monoclinic RuPdO₄ [#14]
functional: DFT-r2SCAN
antiferromagnetic transition temperature: 317 K
mean-field ordering temperature: 445 K
Weiss temperature: -331 K
magnon bandwidth: 171 meV
maximum magnon propagation speed: 65 km/s
slowest magnon speed: 35 km/s

tetragonal AlFeMo [#107]
functional: DFT-r2SCAN
antiferromagnetic transition temperature: 425 K
mean-field ordering temperature: 681 K
Weiss temperature: -410 K
magnon bandwidth: 325 meV
maximum magnon propagation speed: 99 km/s